Calculated properties

- alpha-PbO2-type germanium dioxide: CHGNet 0.3.0 (machine-learned potential) cell volume V (12 atoms) 114.3 Å³
- triclinic B4Te3SeS4 (P1, #1): rVV10 unit cell volume 301.4 Å³, number of atoms in the cell 12
- trigonal CuAu5Ga2Bi2 (P3m1, #156): DFT-PBEsol unit cell volume (Z = 1) 214.3 Å³
- orthorhombic Ca3AlAs3 (Pnma, #62): DFT-r2SCAN unit-cell volume (Z = 4) 687.1 Å³, volume per atom 24.54 Å³
- orthorhombic CoSnWO6 (Pbcn, #60): r2SCAN+U+rVV10 conventional cell volume 402.8 Å³, number of formula units Z 4
- monoclinic RuNiGe2 (P2_1, #4): PET-OMat-S (machine-learned potential) conventional cell volume 110.1 Å³, number of atoms in the cell 8, volume per atom 13.76 Å³
- rhombohedral Pb3SnSe4 (R-3m, #166): PET-MAD-S 1.6 (machine-learned potential) unit cell volume (hexagonal axes) 698.5 Å³, number of formula units Z 3
- monoclinic Ca7HgNb16O32 (Cm, #8): r2SCANh cell volume V (Z = 2) 1404 Å³
- hexagonal TiMnSn4 (P6_222, #180): DFT-r2SCAN unit cell volume 392.8 Å³, number of formula units Z 3, volume per atom 21.82 Å³
- Hf2Co (I4/mcm): rMS-RPBEl conventional cell volume (12 atoms) 211.2 Å³, volume per atom 17.60 Å³
- orthorhombic CdZnSSe (Pmc2_1, #26): DFT-r2SCAN conventional cell volume 191.5 Å³, number of atoms in the cell 8, volume per atom 23.94 Å³
- monoclinic MoSeF7 (P2_1, #4): r2SCAN+U+rVV10 unit cell volume 537.1 Å³, number of formula units Z 4